Calculations on FeIr2B(10-12) surface in P63/mmc with r2SCAN meta-GGA yield a work function of 5.07 eV. Calculations on As2S3O12 in P21/c with HSE06 hybrid DFT yield a calculated band gap of 6.49 eV.